{"compound": "hexagonal InNbC₂", "space_group": "P6₃mc, no. 186", "method": "PBEsol", "volume of the conventional unit cell (8 atoms) [Å³]": 122.0}
{"compound": "monoclinic In₃Ga₂P₅", "space_group": "Cm, no. 8", "method": "SOGGA", "volume of the conventional unit cell [Å³]": 459.7, "number of formula units Z": 2, "volume per atom [Å³]": 22.99}
{"compound": "orthorhombic Nb₂TaMo", "space_group": "Cmm2, no. 35", "method": "MS-PBEl", "volume of the conventional unit cell (Z = 2) [Å³]": 137.6}
{"compound": "trigonal CaMgPd₂Ga₂", "space_group": "P-3m1, no. 164", "method": "r²SCAN", "volume of the conventional unit cell [Å³]": 114.1, "number of formula units Z": 1}